Simulation summary

We ran r2SCAN on ordered BaAu<sub>2</sub>In<sub>1.5</sub>Ga<sub>0.5</sub> [P-4m2, tetragonal] and found that its plasma energy ħω_p is 4.40 eV, its √⟨v_F²⟩ is 5.88 ×10⁵ m/s, its λ × ρ<sub>0</sub> is 15.8 ×10⁻¹⁶ Ω m², its lowest plasma frequency ω<sub>p</sub> is 3.36 eV, its maximum plasma frequency is 4.84 eV and its ρλ product along the best axis is 12.6 ×10⁻¹⁶ Ω m².

We ran WC on Ta<sub>6</sub>Mn<sub>4</sub>CoPd [I4/mmm, tetragonal] and found that its DOS near E<sub>F</sub> (about ±0.4 eV) is 0.755 states/eV per atom, its spin polarization near the Fermi level is 3.49 % and its largest atomic spin magnetic moment is 1.260 μB.

When beta-Ag<sub>2</sub>HgI<sub>4</sub> is calculated with r²SCAN+rVV10 and r²SCAN, the elastic constant C<sub>11</sub> is 24.5 GPa, the elastic constant C<sub>12</sub> is 19.1 GPa, the elastic constant C<sub>13</sub> is 17.4 GPa, the elastic constant C<sub>33</sub> is 22.5 GPa, the elastic constant C<sub>44</sub> is 7.4 GPa and the elastic constant C<sub>66</sub> is 9.0 GPa.

When YOF [Pnma, orthorhombic] is calculated with r2SCAN, the average second-order on-site IFC of Y atoms is 228 N/m, the average second-order on-site IFC of O atoms is 176 N/m and the average second-order on-site IFC of F atoms is 109 N/m.

We ran r²SCAN + spin-orbit coupling on Ba<sub>2</sub>CrF<sub>6</sub> [Cmce, orthorhombic] and found that its magneto-crystalline anisotropy energy density K<sub>MCA</sub> is 0.26 MJ/m³, its E<sub>MCA</sub> is 0.23 meV per magnetic atom, its μ₀H_a is 2.0 T, its magnetic hardness parameter is 1.74, its theoretical limit of the magnetic energy product (BH)_max is 22 kJ/m³ and its spin part of the magnetisation is 0.33 T.

We ran r²SCAN+U on Tb<sub>2</sub>Cu(SO<sub>4</sub>)<sub>2</sub>(TeO<sub>3</sub>)<sub>2</sub> [P-1, triclinic] and found that its formation energy from the elements is -2.10 eV per atom.

When C<sub>11</sub>H<sub>14</sub>ClN<sub>3</sub>O [P2<sub>1</sub>, monoclinic] is calculated with HSE06, the calculated smallest direct band-gap energy E<sub>g</sub>,dir is 4.14 eV and the calculated band gap with SOC is 4.14 eV.

We ran r²SCAN + spin-orbit coupling on NaMoO<sub>3</sub>(IO<sub>3</sub>) [P2<sub>1</sub>, monoclinic] and found that its spin-orbit-induced spin splitting in the valence band is 0.00 meV and its spin-orbit-induced spin splitting in the conduction band is 110 meV.

We ran r2SCAN on RuZn8 [I4/mmm] and found that its ρ × λ (worst axis) is 12.9 ×10⁻¹⁶ Ω m².

We ran r²SCAN+U on Tl<sub>2</sub>U<sub>3</sub>SbO<sub>12</sub> [C2/m, monoclinic] and found that its Tl-site V<sub>zz</sub> is -7.24 ×10²¹ V/m², its η of the EFG at Tl is 0.47, its Sb-site V<sub>zz</sub> is 2.46 ×10²¹ V/m², its η of the EFG at Sb is 0.41, its Sb NQCC (absolute value) is 32.3 MHz and its highest-frequency Sb NQR line is 9.40 MHz.

We ran r2SCAN on Cs<sub>2</sub>RbHgF<sub>6</sub> [Fm-3m, cubic] and found that its mean local plus induced spin moment per Hg atom is 0.99 μB.

We ran r²SCAN with HSE06 band edges on F<sub>O</sub> in Ba<sub>2</sub>CaUO<sub>6</sub> [C2/m, monoclinic] (4i site at (0.27, 0, 0.19)) and found that its free-to-bound emission linewidth at 300 K (hole capture in charge state 0) is 0.63 eV.

We ran r²SCAN+rVV10 with HSE06 band edges on interstitial H in HgZn3Te4 [Pmn21] and found that its (+/-) level relative to the valence band maximum is 0.81 eV and its (+/-) level's depth below the conduction band minimum is 0.83 eV.

We ran r2SCAN on Ca<sub>3</sub>ZnSc<sub>3</sub>S<sub>8</sub> [R-3m, rhombohedral] and found that its 450 nm reflectance is 22 %, its 550 nm reflectance is 18 %, its 633 nm reflectance is 16 % and its 650 nm reflectance is 15 %.

We ran HSE06 on Sn on Ga's site next to a vacancy of In in InGaZnO4 [P2/m] (an ordered alloy) (remark: Sn_Ga–v_In(0) can rearrange into a lower defect; Sn_Ga–v_In can rearrange into a lower defect; the host may rearrange around v_In(0)) and found that its association energy (energy cost of separating the pair) for neutral defects is 1.92 eV.

We ran PBEsol on NaRa<sub>2</sub>O<sub>6</sub>I [Fm-3m, cubic] and found that its ν (Hill average) is 0.260, its polycrystalline longitudinal elastic wave velocity v<sub>l</sub> is 4.319 km/s, its v<sub>t</sub> (polycrystal) is 2.458 km/s and its θ<sub>D</sub> from the mean sound velocity is 329.2 K.

When ZrRhPdAg [Pmmm, orthorhombic] is calculated with PET-OMat-S (machine-learned potential), the lowest optical phonon frequency at Γ (imaginary shown as negative) is 120.5 cm⁻¹.

When HfTi<sub>2</sub>Pd<sub>4</sub>Sb<sub>4</sub> [I-42m, tetragonal] is calculated with r2SCAN, the number of 5s electrons per antimony atom in filled states is 1.6, the centre of gravity of the occupied Sb 5s states with respect to the top of the valence band is -9.64 eV, the number of 5p electrons per antimony atom in filled states is 3.7 and the centre of gravity of the occupied Sb 5p states with respect to the top of the valence band is -2.97 eV.

When B2 TmAu is calculated with r2SCAN, the N(E<sub>F</sub>) including spin-orbit coupling is 0.46 per eV per atom.

When conduction electrons in Ga<sub>2</sub>AlAsTe<sub>3</sub> [Cm, monoclinic] is calculated with HSE06 + spin-orbit coupling, the (S²σ/τ)_max at T = 300 K is 9.7 ×10¹⁰ W/(m K² s), the (S²σ/τ)_max at T = 600 K is 30 ×10¹⁰ W/(m K² s) and the (S²σ/τ)_max at T = 900 K is 55 ×10¹⁰ W/(m K² s).

When LaGaSe<sub>2</sub> [Pmc2<sub>1</sub>, orthorhombic] is calculated with r²SCAN+rVV10, the m<sub>e</sub>* is 0.67 m₀.

We ran MS1 on V<sub>3</sub>B<sub>2</sub> [P4/mbm, tetragonal] and found that its calculated band gap E<sub>g</sub> is 0.00 eV. Measurements on V3B2 (P4/mbm) find a band gap of 0 eV (metallic, no gap).

When interstitial Se in Mg2SiSe4 [Pnma] (in the growth that favours it most) is calculated with r²SCAN with HSE06 band edges, the ΔE<sub>f</sub>(q = +4) with the Fermi energy at the VBM is 1.44 eV, the ΔE<sub>f</sub>(q = +3) with the Fermi energy at the VBM is 1.16 eV, the ΔE<sub>f</sub>(q = +2) with the Fermi energy at the VBM is 0.79 eV, the ΔE<sub>f</sub>(q = +1) with the Fermi energy at the VBM is 1.14 eV, the ΔE<sub>f</sub>(q = 0) with the Fermi energy at the VBM is 1.64 eV and the ΔE<sub>f</sub>(q = -1) with the Fermi energy at the VBM is 4.38 eV.

We ran HSE06+D3 on P [R-3m, rhombohedral] (P = 6 GPa) and found that its lowest optical phonon frequency at Γ (imaginary shown as negative) is 65.16 cm⁻¹.

We ran r²SCAN+U on the (10-10) surface of majindeite (Mg<sub>2</sub>Mo<sub>3</sub>O<sub>8</sub>) (terminated by 2 O over Mg<sub>2</sub>O<sub>2</sub>, from the bulk band edges) and found that its valence band maximum below the vacuum level is 6.41 eV.

When MnNi<sub>3</sub>Ga<sub>2</sub>(10-10) surface [P-3m1, trigonal] (slab thickness = 3.5 Å) is calculated with HSE06, the calculated band gap E<sub>g</sub> is 0.00 eV.

We ran r2SCAN on Y<sub>6</sub>AgAl<sub>5</sub> [Cmmm, orthorhombic] and found that its N(E<sub>F</sub>) is 0.45 per eV per atom.

We ran PBEsol on YCuOS [P4/nmm, tetragonal] and found that its θ<sub>D</sub> from the mean sound velocity is 385.1 K.

We ran r2SCAN on LiBiW<sub>2</sub>O<sub>8</sub> [P2/c, monoclinic] and found that its formation energy from the elements is -2.17 eV per atom.

When Ba2HFCl2 [P-4m2] is calculated with r2SCAN, the mean atomic volume is 23.3 Å³ per atom.

When RaHCl [P4/nmm] is calculated with r²SCAN+rVV10, the ⟨V<sub>Bader</sub>⟩(Ra) is 30.1 Å^3, the ⟨V<sub>Bader</sub>⟩(H) is 12.4 Å^3 and the ⟨V<sub>Bader</sub>⟩(Cl) is 32.5 Å^3.

We ran r2SCAN on L12 Fe<sub>3</sub>Ga and found that its Fe 3d partial density of states at the Fermi level per eV per Fe atom is 0.41, its Ga 4s partial density of states at the Fermi level per eV per Ga atom is 0.019 and its Ga 4p partial density of states at the Fermi level per eV per Ga atom is 0.22.